Computed values

Ca₂Ir₄ZnSi₃ (space group #115), on the lattice of Ca2Ir4ZnGe3 by TM => density of states within about 0.2 eV of the Fermi level 0.343 states/eV per atom
MoCu (space group #123) by PBEsol => density of states within about 0.2 eV of the Fermi level 0.693 states/eV per atom, mean Fermi velocity 5.653 10⁵ m/s
CoNb₂Si₂ (space group #12) by optB88-vdW => density of states within about 0.2 eV of the Fermi level 0.560 states/eV per atom
In₅Se (space group #8), (010) surface plane, 5.8 Å film by LDA (remark: doubtful) => density of states within about 0.2 eV of the Fermi level 0.352 states/eV per atom
Hf2CrRh (space group P4/mmm), on the lattice of Ti2CrRh by mTASK => density of states within about 0.2 eV of the Fermi level 0.649 states/eV per atom, mean Fermi velocity 3.933 10⁵ m/s
CaPdN (space group P42/mmc), on the lattice of CaNiN by r2SCAN => density of states within about 0.2 eV of the Fermi level 0.277 states/eV per atom, Drude plasma energy (mean over directions) 5.077 eV, Drude plasma energy (in the basal plane) 6.175 eV, resistivity times mean free path, ρλ (mean over directions) 14.17 10⁻¹⁶ Ω m², resistivity times mean free path, ρλ (in the basal plane) 9.596 10⁻¹⁶ Ω m²
Hf2Zr2CN3 (space group P-3m1) by optB86b-vdW => density of states within about 0.2 eV of the Fermi level 0.267 states/eV per atom
LaAu4Zn3 (space group P4/mmm) by BLYP => density of states within about 0.2 eV of the Fermi level 0.444 states/eV per atom
V3Mo (space group Cmcm), (010) surface, 8.4 Å film by EV93 => density of states within about 0.2 eV of the Fermi level 1.307 states/eV per atom
NiCu2Sn4 (space group C2/m) by LDA => density of states within about 0.2 eV of the Fermi level 0.361 states/eV per atom
Zr4CN3 (space group Pm) by r2SCAN+SOC => density of states within about 0.2 eV of the Fermi level 0.364 states/eV per atom
Pd₅Se (space group #12), (100) surface plane, 11.5 Å film by HSE06 => density of states within about 0.2 eV of the Fermi level 0.536 states/eV per atom